DFT results

Q: What does r2SCAN+rVV10 give for P-3m1 Nd2O2S(0001) covered by I4/mmm Ba2ZnN2(101)?
A: The work of separation is 0.82 J/m², the shortest distance across is 2.47 Å and the interface dipole is -2.86 eV.